{"compound": "Ba5B3O9Cl", "space_group": "C222_1, #20", "method": "r²SCAN", "energy above the hull (EAH) [meV per atom]": 0.0, "E_coh per atom [eV/atom]": 6.14, "mass density [g/cm3]": 4.82}
{"compound": "MgGeN2", "space_group": "Cm, #8", "system": "Ge self-interstitial, at the chemical potentials of the host's decomposition phases", "method": "r²SCAN with HSE06 band edges", "remark": "further charges may be stable", "energy of formation for net charge 0 with the electron chemical potential at the VBM [eV]": 7.17}
{"compound": "Sn6Ga7", "space_group": "R-3m, #166", "method": "r²SCAN", "ε2^inter(3 eV)": 7.9, "ε2^inter(5 eV)": 1.7}
{"compound": "Mo2ErTlO8", "space_group": "P-3m1, #164", "method": "r²SCAN shifted to the HSE06 gap", "refractive index at 589 nm (E ⊥ c)": 1.93, "refractive index along the c axis at 589 nm": 1.96}
{"compound": "NbSe2Br2", "space_group": "P-1", "method": "r²SCAN+rVV10", "Nb 4d electron count per atom (filled states)": 4.0, "Se 4p electron count per atom (filled states)": 4.0, "centre of gravity of the occupied Se 4p states with respect to the top of the valence band [eV]": -3.64, "Br 4p electron count per atom (filled states)": 5.3, "centre of gravity of the occupied Br 4p states with respect to the top of the valence band [eV]": -3.09}
{"compound": "BaNd2S4", "space_group": "Pnma", "method": "HSE06", "remark": "4f levels left out", "calculated VBM–CBM gap [eV]": 2.47}
{"compound": "Zn2RhSr2", "space_group": "C2/m, #12", "method": "r²SCAN", "dNN(Rh–Zn) [Å]": 2.55, "dNN(Sr–Zn) [Å]": 3.12}
{"compound": "RuZr2Si2", "space_group": "C2/m, #12", "method": "r²SCAN", "ε2^inter(3 eV)": 14, "ε2^inter(5 eV)": 10}
{"compound": "Al0.5B0.5O0.33N0.78/4H-SiC interface", "method": "r²SCAN with hybrid band edges", "remark": "a learned potential made the glass; this method failed a lab check: barrier for electrons", "conduction-edge offset (barrier for electrons) [eV]": 0.863}
{"compound": "ZnMg2Ca2", "space_group": "C2/c, #15", "method": "r²SCAN", "hyperbolic window width [eV]": 0.00, "⟨ε2^inter⟩ (800–2500 nm)": 45}
{"compound": "SnMn4Nb", "space_group": "F-43m, #216", "method": "r²SCAN", "d ln M/d ln V": 2.10, "B [GPa]": 84.5}
{"compound": "Sr2Cu3O4Cl2", "space_group": "I4/mmm", "system": "at 300 K", "method": "r²SCAN", "v_median of heat carriers along the axis of smallest κ [km s⁻¹]": 1.5, "median τ of heat-carrying phonons along the direction of lowest κ [ps]": 17}
{"compound": "Si–Zn–Ge–O glass (19.9 at.% Si, 10.7 at.% Zn, 6.3 at.% Ge and 63.1 at.% O)", "method": "r²SCAN+rVV10", "remark": "a learned potential made the glass", "ρ [g/cm3]": 3.186, "Young's modulus (Y) [GPa]": 61.9, "mean cation coordination number": 4.01, "mean bond length [Å]": 1.749, "per-atom formation energy [eV/atom]": -2.41}
{"compound": "WCs3H7", "space_group": "Fmm2, #42", "method": "r²SCAN", "electric field gradient Vzz at W [×10²¹ V/m²]": 19.0, "EFG asymmetry parameter η at the W site": 0.10}
{"compound": "Ag2CuIn", "space_group": "I-4m2", "method": "r²SCAN", "plasma frequency ωp [eV]": 8.90, "root mean square (RMS) electron velocity on the Fermi surface [×10⁵ m/s]": 13.8, "figure of merit ρ0λ [×10⁻¹⁶ Ω m²]": 8.66, "ħω_p,min [eV]": 8.83, "maximum plasma energy ħω_p [eV]": 9.05, "figure of merit ρλ along the optimal transport axis [×10⁻¹⁶ Ω m²]": 8.38}
{"compound": "AgSrAs", "space_group": "P6_3/mmc, #194", "method": "r²SCAN", "Ag 4d electron count per atom (filled states)": 9.9, "centre of gravity of the occupied Ag 4d states with respect to the top of the valence band [eV]": -5.46, "As 4s electron count per atom (filled states)": 1.8, "centre of gravity of the occupied As 4s states with respect to the top of the valence band [eV]": -11.21, "As 4p electron count per atom (filled states)": 4.7, "centre of gravity of the occupied As 4p states with respect to the top of the valence band [eV]": -2.76}
{"compound": "ordered Zr0.5Ti1.5Ge", "space_group": "I4mm, #107", "method": "r²SCAN+SOC", "electronic density of states near the Fermi level (within about 0.2 eV) [states/eV per atom]": 0.949}
{"compound": "junction between β-Ga2O3 and β-(Al0.75In0.25)2O3, pseudomorphic on β-Ga2O3(010)", "method": "a dielectric-dependent hybrid + spin-orbit coupling", "remark": "this method failed a lab check: barrier for holes", "hole barrier from the first layer into the second layer [eV]": 0.225}
{"compound": "amorphous Hf86Zr8Al6 oxide", "method": "r²SCAN", "remark": "a learned potential made the glass", "static relative permittivity": 19.870}
{"compound": "Ge3As2P", "space_group": "C2/m", "method": "strained cells' stresses (r²SCAN+rVV10)", "longitudinal (P-wave) modulus fed into AMSET [GPa]": 69}
{"compound": "Ta2BaK2O7", "space_group": "I4/mmm, #139", "method": "MACE-MPA-0 (machine-learned potential)", "formation energy from the elements [eV/atom]": -2.88}
{"compound": "GaAgRhIr", "space_group": "F-43m, #216", "system": "using the IrRhZnGa cell parameters", "method": "optB86b-vdW", "electronic density of states near the Fermi level (within about 0.2 eV) [states/eV per atom]": 0.937, "Fermi-surface average of vF [10⁵ m/s]": 3.767}
{"compound": "Ag3Sb", "space_group": "Pmmn, #59", "method": "PBEsol+D3(BJ)", "electronic density of states near the Fermi level (within about 0.2 eV) [states/eV per atom]": 0.235}
{"compound": "ordered Mg0.75Cd0.25Te", "space_group": "P-43m, #215", "system": "Te self-interstitial", "method": "r²SCAN+rVV10 with HSE06 band edges", "ZPL (e⁻ capture at q = +2) [eV]": 2.05, "relaxation energy for electron capture in charge state +2 [eV]": 1.16, "emission peak energy for radiative electron capture in charge state +2 [eV]": 0.89, "emission linewidth at 300 K for electron capture by the +2 charge state [eV]": 0.58}
{"compound": "Pd5IrV2", "space_group": "Amm2, #38", "method": "r²SCAN", "formation energy from the elements [eV/atom]": -0.27}
{"compound": "PaOBr", "space_group": "C2/m", "method": "r²SCAN+rVV10", "electron effective mass m* (in-plane) [m_e]": 2.4, "conduction-band density-of-states effective mass [m_e]": 6.4, "CB effective density of states at 300 K [cm⁻³]": 4.1e+20, "energy separation to the next conduction band of the same spin [eV]": 0.02, "hole effective mass [m_e]": 13, "in-plane effective mass of holes [m_e]": 9.0}
{"compound": "LiAgTcF6", "space_group": "P-31c", "method": "r²SCAN", "energy offset ΔE to the next same-spin valence band [eV]": 0.00}
{"compound": "ScAgSrF6", "space_group": "P-31c, #163", "method": "r²SCAN", "electric field gradient Vzz at Sc [×10²¹ V/m²]": 0.29, "EFG asymmetry parameter η at the Sc site": 0.00, "absolute value of eQV_zz/h at the scandium nucleus [MHz]": 1.52, "highest NQR transition frequency for Sc [MHz]": 0.325, "electric field gradient Vzz at F [×10²¹ V/m²]": -3.39, "EFG asymmetry parameter η at the F site": 0.15}
{"compound": "Al4BaO7", "space_group": "Pmn2_1, #31", "system": "substitutional K on the Ba site", "method": "r²SCAN with HSE06 band edges", "remark": "further charges may be stable", "trap level Et − Ev (0/-1) [eV]": 1.72, "trap depth Ec − Et (0/-1) [eV]": 4.34}
{"compound": "BaAu3Zn2", "space_group": "Cmcm", "method": "r²SCAN", "⟨ε2^inter⟩ (800–2500 nm)": 43}
{"compound": "HgGdCsSe3", "space_group": "Cmcm, #63", "expt.": "band gap 2.53 eV (orthorhombic, single crystal, (001) face)", "method": "BEEF-vdW", "calculated minimum direct energy gap [eV]": 1.14}
{"compound": "Sr2NiAuP2", "space_group": "P-6m2", "method": "r²SCAN", "remark": "metallic, and in good metals electrons carry most of the heat", "bulk-to-shear modulus ratio": 1.90, "longitudinal sound velocity [km s⁻¹]": 4.57, "sound velocity vT (shear mode) [km s⁻¹]": 2.55, "average acoustic velocity [km s⁻¹]": 2.84, "TD [K]": 303, "theoretical minimum κL [W/m·K]": 0.69}